## Cs2KCa2F7 in I4/mmm
HSE06 results
cell volume: 479.8 Å³
number of formula units Z: 2

## CuPt-ordered InAlP<sub>2</sub> in R3m
PET-OMat-S+D3(BJ) (machine-learned potential) results
unit cell volume (hexagonal axes): 273.0 Å³
number of formula units Z: 3
volume per atom: 22.75 Å³